When MnIn₁₂ [Im-3, cubic] is calculated with r²SCAN, the cohesive energy is 2.47 eV/atom, the states at Fermi level is 0.39 per eV per atom, the unenhanced Sommerfeld coefficient is 11.8 mJ/(mol K²) and the density is 7.36 g/cm³.
We ran r²SCAN on Ba₃Sr₄Ca₃ [Pm, monoclinic] and found that its cohesive energy is 1.92 eV/atom, its states at Fermi level is 0.73 per eV per atom, its unenhanced Sommerfeld coefficient is 17.3 mJ/(mol K²) and its density is 2.60 g/cm³.
When La₂Ni₃RuAs₄ [P-4m2, tetragonal] is calculated with r²SCAN, the cohesive energy is 4.84 eV/atom, the states at Fermi level is 0.31 per eV per atom, the unenhanced Sommerfeld coefficient is 7.2 mJ/(mol K²) and the density is 8.17 g/cm³.
When CeY₂PuSe₄ [P2/m, monoclinic] is calculated with r²SCAN, the cohesive energy is 5.24 eV/atom, the states at Fermi level is 0.62 per eV per atom, the unenhanced Sommerfeld coefficient is 11.68 mJ/(mol K²), the density is 7.21 g/cm³ and the formation energy with spin-orbit coupling is -2.021 eV/atom.
We ran r²SCAN on Ti2Co5ZnB2 [P4/mbm] and found that its cohesive energy is 5.12 eV/atom, its states at Fermi level is 0.30 per eV per atom, its unenhanced Sommerfeld coefficient is 7.1 mJ/(mol K²) and its density is 7.61 g/cm³.